DFT results

In3GaAs4 (Cm) by GGA-PBEsol -> volume of the conventional unit cell 428.1 Å³, number of atoms in the cell 16
ZrMoN2 (P-6) by PW91 -> unit-cell volume 143.2 Å³, number of atoms in the cell 12
Ca(OH)2 (P-3m1) by HSE06 -> conventional cell volume 55.80 Å³, number of formula units Z 1, volume per atom 11.16 Å³
Ti4Zn (I4/mmm) by r²SCAN -> cell volume (10 atoms) 165.6 Å³
PdPtSb2 (P-3m1) by SevenNet-l3i5 (machine-learned potential) -> unit-cell volume (4 atoms) 85.81 Å³
CeYS2 (R-3m) by GGA-PBE -> unit-cell volume (hexagonal axes) 266.9 Å³, number of formula units Z 3
SiSSe (P21/c) by rVV10 -> cell volume V (12 atoms) 304.0 Å³, volume per atom 25.33 Å³
Zn3CdGa2N2O4 (P1) by r²SCAN -> unit cell volume 148.9 Å³, number of formula units Z 1
Ca4TeSe3 (Pm-3m) by PET-MAD-S 1.6 (machine-learned potential) -> cell volume V 222.8 Å³, number of formula units Z 1
PbSiO4 (P2/c) by GGA-PBEsol -> unit cell volume (12 atoms) 126.4 Å³, volume per atom 10.53 Å³
brownmillerite barium indate by r²SCAN -> volume of the unit cell (36 atoms) 613.4 Å³
SrMg2Ag (Cmcm) by r²SCAN -> conventional cell volume 431.9 Å³, number of atoms in the cell 16, volume per atom 26.99 Å³
SrPd3P16F48 (F-43m) by r2SCAN+rVV10 -> unit-cell volume (Z = 4) 4833 Å³, volume per atom 17.77 Å³
Na2CuPd2O6 (C2/m) by r2SCAN+U -> conventional cell volume 258.3 Å³, number of formula units Z 2
MnSn4Te4Se (I4) by r²SCAN -> volume of the unit cell (20 atoms) 605.2 Å³
MnCoPtNi (Pmmm) by HSE06 -> cell volume 54.68 Å³, number of atoms in the cell 4